{"compound": "lanthanum sulfide LaS₂", "space_group": "Pnma", "system": "Br substitutional on S, 4c site (0.39, 0.25, 0.14)", "method": "r2SCAN with HSE06 band edges", "E(0/+) - E_VBM [eV]": 1.29, "E_CBM - E(0/+) [eV]": 0.02}
{"compound": "epsilon-GaSe", "system": "Br substitutional on Se, 2g site at (0, 0, 0.35)", "method": "r2SCAN+rVV10 with HSE06 band edges", "E(0/+) - E_VBM [eV]": 1.18, "E_CBM - E(0/+) [eV]": 0.66, "E(-/0) - E_VBM [eV]": 1.29, "E_CBM - E(-/0) [eV]": 0.55}
{"compound": "barium indium oxide BaIn₂O₄", "space_group": "P2₁/m", "system": "Sn substitutional on In, reduced coordinates (0.84, 0.25, 0.89), position 2e", "method": "DD-RSH-CAM", "E(0/+) - E_VBM [eV]": 4.99, "E_CBM - E(0/+) [eV]": 0.03}
{"compound": "HfSiO₄", "space_group": "I4₁/amd", "system": "O vacancy", "method": "DD-RSH-CAM", "E(+/2+) - E_VBM [eV]": 4.08, "E_CBM - E(+/2+) [eV]": 4.83, "E(0/+) - E_VBM [eV]": 4.27, "E_CBM - E(0/+) [eV]": 4.65}
{"compound": "La₂NBr₂F", "space_group": "Ibam", "system": "Mg substitutional on La", "method": "r2SCAN with HSE06 band edges", "E(0/+) - E_VBM [eV]": 0.93, "E_CBM - E(0/+) [eV]": 2.83, "E(-/0) - E_VBM [eV]": 0.98, "E_CBM - E(-/0) [eV]": 2.79}
{"compound": "hexagonal La2O3", "space_group": "P-3m1", "system": "F on O's site next to Ge on La's site", "method": "PBE0", "E(0/2+) - E_VBM [eV]": 3.71}
{"compound": "Ca2(Se2O5)(SeO3)", "space_group": "P-1", "system": "Li on Ca's site, site 2i at 0.21 0.34 0.04", "method": "DD-RSH-CAM", "E(-/+) - E_VBM [eV]": 1.95, "E_CBM - E(-/+) [eV]": 4.75}
{"compound": "wolframite-type ZnWO₄", "system": "Zn interstitial", "method": "hybrid DFT (HSE06)", "remark": "further charges may be stable", "E(+/2+) - E_VBM [eV]": 3.64, "E_CBM - E(+/2+) [eV]": 0.74}
{"compound": "YAlTeO₆", "space_group": "P-31c", "system": "O vacancy", "method": "DD-RSH-CAM", "remark": "further charges may be stable", "E(+/2+) - E_VBM [eV]": 3.54, "E_CBM - E(+/2+) [eV]": 3.98, "E(0/+) - E_VBM [eV]": 3.72, "E_CBM - E(0/+) [eV]": 3.79}
{"compound": "ferroelectric orthorhombic HfO₂", "system": "complex of a Ta substitutional on Hf and a La substitutional on Hf", "method": "hybrid DFT (HSE06)", "remark": "some electrons of La_Hf–Ta_Hf(-4) may be the host's own; La_Hf–Ta_Hf(-4) may not be converged; some electrons of La_Hf–Ta_Hf(-5) may be the host's own; La_Hf–Ta_Hf(-5) may not be converged", "E(5-/4-) - E_VBM [eV]": 5.72, "E_CBM - E(5-/4-) [eV]": 0.36}
{"compound": "Cu₂MgSiTeSe₃", "space_group": "Cm", "system": "Se vacancy, site at 0.89 0 0.74, multiplicity 2, Wyckoff letter a", "method": "hybrid DFT (HSE06)", "remark": "further charges may be stable", "E(0/2+) - E_VBM [eV]": 0.19, "E_CBM - E(0/2+) [eV]": 1.59}
{"compound": "CuGa₂AsSe₂", "space_group": "I-4m2", "system": "H interstitial defect", "method": "hybrid DFT (HSE06)", "E(0/+) - E_VBM [eV]": 0.89, "E_CBM - E(0/+) [eV]": 0.00}
{"compound": "cubic BaSnO₃", "space_group": "Pm-3m", "system": "O interstitial", "method": "hybrid DFT (HSE06)", "E(0/+) - E_VBM [eV]": 0.56, "E_CBM - E(0/+) [eV]": 1.95}
{"compound": "BaMgTe2O7", "space_group": "Ama2", "system": "N on O's site, site 4b at 0.25 0.49 0.96", "method": "r2SCAN with HSE06 band edges", "E(-/0) - E_VBM [eV]": 2.18, "E_CBM - E(-/0) [eV]": 1.63}
{"compound": "calcium zirconium oxide Ca₂Zr₃O₈", "space_group": "C2/m", "system": "Al substitutional on Zr, site at 0 0 0, multiplicity 2, Wyckoff letter a", "method": "hybrid DFT (HSE06)", "E(-/+) - E_VBM [eV]": 1.33, "E_CBM - E(-/+) [eV]": 4.07}
{"compound": "zinc beryllium selenide ZnBeSe₂", "space_group": "I-42d", "system": "H interstitial defect", "method": "hybrid DFT (HSE06)", "E(-/+) - E_VBM [eV]": 1.70, "E_CBM - E(-/+) [eV]": 1.91}